In3Al2P2Sb3 in R3m, no. 160; GAM; unit cell volume (hexagonal axes) 913.1 Å³; number of atoms in the cell 30
Zr2Fe3Au in P63/mmc, no. 194; r2SCAN; volume of the conventional unit cell 191.4 Å³; number of formula units Z 2
antiperovskite Ca3SnO; LDA; unit cell volume 104.6 Å³; number of formula units Z 1; volume per atom 20.93 Å³
Ba2ZnUO6 in Fm-3m, no. 225; PBEsol; unit cell volume (Z = 4) 581.5 Å³